Tl2BiP2S7 [C2/c] was studied in AM05, where its unit cell volume equals 2602 Å³ and its number of formula units Z equals 8.
Within DFT-PBE, GaAl₂Bi₃ [P3m1] is found to have a unit cell volume (6 atoms) of 199.6 Å³.
Within DFT-PBEsol, AlTa₃ [Immm] is found to have a unit cell volume of 138.5 Å³ and a number of atoms in the cell of 8.
Within PBE+U, cubic BTO is found to have a unit cell volume (5 atoms) of 66.03 Å³.
Within r2SCAN+SOC, La2AgSn3 [Cm] is found to have a unit cell volume of 331.0 Å³, a number of formula units Z of 2 and a volume per atom of 27.59 Å³.
Ti₂PBr₂ [R-3m] was studied in r2SCAN+D3, where its unit cell volume (hexagonal axes, 15 atoms) equals 308.0 Å³.
Within DFT-PBEsol, Sc₃RhRu₂Ge₃ [Amm2] is found to have a unit cell volume (Z = 2) of 286.0 Å³.
Within DFT (r2SCAN), MgZrAuZn [F-43m] is found to have a unit cell volume (Z = 4) of 289.6 Å³ and a volume per atom of 18.10 Å³.
ZrMnSn [P-62m] was studied in DFT-PBE, where its unit cell volume (9 atoms) equals 178.4 Å³.
Within r2SCAN+rVV10, Ba₂GaSe₃ [P2₁] is found to have a unit cell volume (24 atoms) of 733.9 Å³.
Within AM05, Si [Cmmm] is found to have a unit cell volume of 29.17 Å³ and a number of atoms in the cell of 2.
La3Fe2Sn4 [C2/m] was studied in DFT (r2SCAN), where its unit cell volume (18 atoms) equals 477.0 Å³.